Computed values

PET-MAD-S 1.6+D3(BJ) (machine-learned potential) predicts that AtCl3 (space group Cmc2_1) (+5.4% shear strain between [100] and [001]) (remark: doubtful: it relaxed to a cell whose proportions differ from the given one's by over 8%) has a softest optical mode frequency at q = 0 (negative if unstable) of 36.95 1/cm.

SevenNet-l3i5 (machine-learned potential) predicts that BaNb2O6 (space group C2/m) (-2.4% uniaxial strain along [001]) has a softest optical mode frequency at q = 0 (negative if unstable) of 75.57 1/cm.

LDA gives Fe3CuN (space group Pm-3m) a softest optical mode frequency at q = 0 (negative if unstable) of 123.9 1/cm.

PBEsol predicts that BiPbPtO6 (space group P312) (+2.4% biaxial strain in the (0001) plane) has a softest optical mode frequency at q = 0 (negative if unstable) of 64.19 1/cm.